Computed values

| compound | space group | method | result |
|---|---|---|---|
| Ga2SeS | P3m1 | PBE+D3(BJ) | unit-cell volume (8 atoms) 184.7 Å³; volume per atom 23.08 Å³ |
| SnSi5 | P3m1 | PBE | unit-cell volume 136.6 Å³; number of atoms in the cell 6 |
| BiSbO2S | P21/m | r²SCAN+D4 | conventional cell volume (10 atoms) 199.9 Å³ |
| La6P2SeS3 | C2 | r²SCAN+D4 | volume of the unit cell (24 atoms) 637.6 Å³ |
| BeCu4S5 | R3m | r²SCAN | unit-cell volume (hexagonal axes) 499.9 Å³; number of formula units Z 3; volume per atom 16.66 Å³ |
| Cs2HgCl4 | Pnma | HSEsol | conventional cell volume 1003 Å³; number of atoms in the cell 28; volume per atom 35.81 Å³ |
| YScFe4 | F-43m | r²SCAN | volume of the conventional unit cell 374.9 Å³; number of formula units Z 4 |
| Pb4CdTeSe4 | I4/m | BEEF-vdW | unit cell volume (20 atoms) 615.3 Å³; volume per atom 30.77 Å³ |